Calculated properties

[vdW-DF2] CuFeCoSnGe in Pmma: unit cell volume = 158.2 Å³, number of formula units Z = 2, volume per atom = 15.82 Å³